Mg-Ta-Ir compound Mg₃TaIr₄ (P4/mmm, no. 123); SevenNet-0 (machine-learned potential); lowest zone-center optical phonon frequency (negative if imaginary): 58.03 cm⁻¹
TiNiGe (Pnma), +0.75% biaxial strain in the (001) plane; DFT (PBEsol); lowest zone-center optical phonon frequency (negative if imaginary): 109.2 cm⁻¹
Ti-Nb-Au compound Ti₂NbAu (Fm3̄m, no. 225); SevenNet-0 (machine-learned potential); lowest zone-center optical phonon frequency (negative if imaginary): 103.1 cm⁻¹
BaSrF2 (R-3m), -1.5% biaxial strain in the (0001) plane; r2SCAN meta-GGA; lowest zone-center optical phonon frequency (negative if imaginary): 75.06 cm⁻¹
AsF₄ (P1, no. 1), at 4.5 GPa; r2SCAN+D3(BJ); lowest zone-center optical phonon frequency (negative if imaginary): 23.19 cm⁻¹
LaGaSe₂ (lanthanum gallium selenide) (P2₁, no. 4); HISS+SOC; lowest zone-center optical phonon frequency (negative if imaginary): 59.99 cm⁻¹
ordered MoSSe₀.₅Te₀.₅ (Cm, no. 8), +2% biaxial strain in the (100) plane; r2SCAN+D3(BJ); lowest zone-center optical phonon frequency (negative if imaginary): 105.8 cm⁻¹
HgZn5Se2Te4 (P3m1); Stillinger-Weber (force field); lowest zone-center optical phonon frequency (negative if imaginary): 27.48 cm⁻¹